[r²SCAN+rVV10] Cs3Ba2USe6 [C2/m], at 300 K: lattice component of thermal conductivity (κl) = 1.0 W m⁻¹ K⁻¹, lattice thermal conductivity κ_pure of isotopically pure material = 1.0 W m⁻¹ K⁻¹, lattice thermal conductivity at a grain size of 100 nm = 0.77 W m⁻¹ K⁻¹, phononic thermal diffusivity = 0.91 mm²/s, volumetric heat capacity at constant volume = 1.09 MJ/(m³ K), heat-capacity-weighted mean anharmonic linewidth relative to frequency (%) = 2.4
[r²SCAN] Ir₂Co₇Ni [P3m1], P = 5 GPa: net magnetic moment μ = 1.43 μ_B/atom